DFT results

We ran a learned potential, quasi-harmonic to first order, at constant pressure, on a structure that the potential relaxed and DFT didn't on Y3Os (Pnma) and found that its constant-pressure heat capacity at room temperature from a machine-learning potential is 97.6 J/(mol K). When rhombohedral perovskite NiLaO3 is calculated with r2SCAN, harmonic, at constant volume, the harmonic heat capacity at 298 K by r2SCAN is 103.0 J/(mol K).